Simulation summary

InPd5P (space group P4/mmm) by HSE06 → theoretical band gap 0.00 eV
NiBi2 (space group C2/m) by r2SCAN → bulk modulus 44 GPa
InNb12Sb3 (space group Pmmm) by r2SCAN → bulk modulus 175 GPa
V5Fe4Co (space group P4/mmm) by r2SCAN → unscreened plasma energy of free electrons 3.89 eV, least unscreened plasma energy over polarisations 2.85 eV, lowest plasmon 16.04 eV, sunlight absorbed by an opaque piece 41 %, daylight through a 10 nm film 20 %, width of hyperbolic range 0.00 eV
Ni15MnGe4 (space group P4/mmm) by Meep, on r2SCAN → wire-grid extinction ratio at 193 nm 19.6 dB, wire-grid transmittance at 193 nm 29 %
Zn4Cu3Ru (space group P4/mmm) by r2SCAN → resistivity times mean free path along worst axis 13.6 ×10⁻¹⁶ Ω m²
Al2Rb2Sb2O7 (space group P-3m1), valence-band holes by r2SCAN + spin-orbit coupling → Seebeck coefficient at 600 K (doping 1e+18 per cm³) 802 μV/K, Seebeck coefficient at 600 K (doping 1e+19 per cm³) 603 μV/K, Seebeck coefficient at 600 K (doping 1e+20 per cm³) 405 μV/K, Seebeck coefficient at 600 K (doping 1e+21 per cm³) 205 μV/K
RuTa3 (space group Pm-3n), lattice fixed to that of Mo3Ru by OFR2 → theoretical band gap 0.00 eV
AgBaTe2Se4 (space group I-42m) by r2SCAN+rVV10 → resistivity times mean free path along worst axis 63.1 ×10⁻¹⁶ Ω m²
SnGeTe3 (space group P-31m) by r2SCAN+rVV10 → mean phonon frequency (Sn) 90 cm-1, mean phonon frequency (Ge) 183 cm-1, mean phonon frequency (Te) 91 cm-1
GeO2 (space group Pna21) by r2SCAN → switching barrier upper bound 58.1 meV/atom, polar well depth upper bound 58.1 meV/atom, non-polar reference's energy above the crystal 58.1 meV/atom
PtKO6I (space group P312), (11-20) in-plane biaxial strain of +1.5% by HSE06+BSE → energy of the lowest bright exciton 3.183 eV
AgLa2N (space group Cmcm) by r2SCAN → states at the Fermi level 0.68 per eV per atom
BeCdSe2 (space group Pna21), point defect Ni_{Cd}, at the chemical potential limit most favorable to the defect by r2SCAN with HSE06 band edges (remark: further charges may be stable) → formation energy with Fermi level in mid gap 0.61 eV
IrMnCa2O6 (space group P21/m) by r2SCAN+U → electron density of states mass 3.1 m_e, effective density of conduction states at 300 K 1.4e+20 per cm³, distance to the next conduction band of its spin 0.00 eV, distance to the conduction bottom of the other spin 1.67 eV, hole mass 0.91 m_e, hole density of states mass 2.6 m_e
(10-14) IrMn2Ba3O9 surface (space group R-3m), top layer 2 O, then Ba, from the bulk band edges by HSE06 → surface electron affinity 3.50 eV
Mg2ZnS3 (space group Cmc21) by r2SCAN → shear modulus 24 GPa, Young's modulus 65 GPa
SbSiTe3 (space group R-3) by r2SCAN+D4 → density 5.40 g/cm³, energy above competing phases -24 meV/atom
GeSn (6.25% Sn)–Hg0.125Mg0.875S0.75Se0.25 heterointerface (substrate: In0.3125Ga0.6875As(110)) by HSE06 + spin-orbit coupling (remark: this method failed a lab check: barrier for electrons) → electron barrier from the first layer into the second 0.230 eV
cubic TaN (100) contact to tetragonal ScVO4 (110) by r2SCAN+rVV10 with HSE06 band edges (remark: this method failed a lab check: a barrier's change between two metals on one substrate) → electron barrier 0.414 eV, hole barrier 3.73 eV
Co2TaB2 (space group I4/mmm) by r2SCAN → bulk modulus 316 GPa
HfZrCuNiSn4 (space group Pmm2) by r2SCAN → formation energy -0.30 eV/atom
FeLaBaO4 (space group I4mm) by r2SCAN (remark: without LO-TO splitting) → highest zone-center phonon frequency 554 cm-1
benitoite-type BaSi4O9, point defect Si_{i} by r2SCAN with HSE06 band edges → zero phonon line (electron capture at charge +2) 3.23 eV, relaxation energy (electron capture at charge +2) 2.73 eV